We ran r²SCAN on CaZn in Cmcm, no. 63 and found that its volume of the unit cell is 209.1 Å³, its number of formula units Z is 4 and its volume per atom is 26.14 Å³.